First-principles data

Formula, Symmetry, Method, Result
rhombohedral Cd3ZnS3Se, R3m, DFT-r2SCAN, volume of the unit cell (hexagonal axes) 590.7 Å³; number of atoms in the cell 24; volume per atom 24.61 Å³
orthorhombic Rh4Cu3Ag2, Imm2, PET-OMat-S (machine-learned potential), cell volume (Z = 2) 255.9 Å³; volume per atom 14.22 Å³
orthorhombic TiGeO4, Pmn2_1, DFT-r2SCAN, conventional cell volume 118.4 Å³; number of atoms in the cell 12
tetragonal MnRhO4, I4_1md, r2SCAN+U, conventional cell volume 236.6 Å³; number of formula units Z 4
Ga5NSb4, Imm2, PET-OMat-S (machine-learned potential), unit cell volume 509.4 Å³; number of formula units Z 2
V3MoC4, I4/mmm, r2SCAN+SOC, unit cell volume (16 atoms) 148.8 Å³
hexagonal Mn4NiAuN2, P-6m2, SevenNet-0 (machine-learned potential), conventional cell volume (8 atoms) 92.66 Å³; volume per atom 11.58 Å³
Co2Cu3In5, P3m1, DFT-PBEsol, conventional cell volume 170.1 Å³; number of formula units Z 1; volume per atom 17.01 Å³
wurtzite InSb, P63mc, PBE+D3(BJ), volume of the unit cell (Z = 2) 140.2 Å³
monoclinic BaCuVF7, C2, PBE+U, unit-cell volume (Z = 4) 556.0 Å³
RbTa3Mo6Si18N36, Amm2, DFT-r2SCAN, unit cell volume 1661 Å³; number of atoms in the cell 128
BaMoS3, P63/mmc, DFT-PBEsol, cell volume V 219.9 Å³; number of formula units Z 2
rhombohedral PbSi3CGe3, R3m, DFT-PBEsol, cell volume V (hexagonal axes) 492.1 Å³; number of formula units Z 3
K3NbSe2Te2, Fmm2, r2SCAN+D3(BJ), cell volume (Z = 4) 1123 Å³; volume per atom 35.09 Å³
SrAuAs, P63/mmc, PET-OMAD-S (machine-learned potential), volume of the conventional unit cell (6 atoms) 144.5 Å³
Ti2SiTe6, C2/m, PET-OMat-S (machine-learned potential), cell volume V (Z = 2) 518.4 Å³